Calculated properties

[r2SCAN] titanium gold nitride Ti3AuN (Pm-3m): unit cell volume (5 atoms) = 69.75 Å³
[PBEsol] Zr-Zn-In compound Zr3ZnIn2 (P4/mmm): unit cell volume (Z = 1) = 120.5 Å³
[PBE+D3] GaPO4 (I-4): cell volume V = 176.6 Å³, number of formula units Z = 2, volume per atom = 14.72 Å³
[PBEsol] InBN2 (I-42d): unit cell volume = 152.4 Å³, number of formula units Z = 4, volume per atom = 9.526 Å³
[r2SCAN] ZrTiB4 (Cmmm): unit cell volume = 234.0 Å³, number of atoms in the cell = 24
[r2SCAN] titanium ruthenium antimonide Ti6Ru7Sb3 (P3m1): volume of the conventional unit cell = 262.1 Å³, number of formula units Z = 1
[EAM (force field)] Ti-Co-Ni-Al compound TiCoNi2Al2 (Amm2) (remark: doubtful: it relaxed to a cell whose proportions differ from the given one's by over 8%): volume of the unit cell = 167.4 Å³, number of formula units Z = 2
[PBEsol] Ti-Nb-Pt compound Ti2NbPt3 (Imma): unit cell volume (24 atoms) = 366.5 Å³, volume per atom = 15.27 Å³